First-principles data

HSE06 run on C16H6CuN8 [P-1] finished: calculated minimum direct band gap = 0.18 eV, calculated band-gap energy (incl. SOC) = 0.16 eV, calculated direct gap Eg,dir with spin-orbit coupling included = 0.18 eV
PBEsol run on Mg₂Pb₃S₃Se₂ [#166] finished: CBM effective mass = 0.27 m0
r2SCAN run on cubic perovskite BaTiO₃, (1 1 0) slab finished: surface formation energy = 1.17 J/m2
r²SCAN+rVV10 run on BaSi2As2 [P42mc] finished: CBM effective mass = 0.50 m0
r2SCAN run on BaCa2PBi [P4mm] finished: volumetric mass density = 3.917 g/cc, mean nearest-neighbour (NN) spacing = 2.945 Å, lattice constant a = 5.315 Å, cell length c = 6.864 Å, average distance from the Bi site to its 4 nearest neighbors = 3.334 Å
r²SCAN+SOC run on Ag3Ga3SiSe8 [P-4], electrons finished: largest ratio of power factor to scattering time at 300 K = 1.6 ×10¹⁰ W/(m K² s), largest ratio of power factor to scattering time at 600 K = 4.3 ×10¹⁰ W/(m K² s), largest ratio of power factor to scattering time at 900 K = 7.4 ×10¹⁰ W/(m K² s)
HSE06+D3 run on ilmenite NiTiO3 [R-3] (remark: D3 may have made this false) finished: spin magnetic moment μS on the nickel atom = 1.70 Bohr magnetons [measured: ordered moment 2.2 μB (trigonal, for Ni, 4.2 K)]
r²SCAN+rVV10 run on InGeSe [R-3m] finished: volume per atom = 27.3 A^3/atom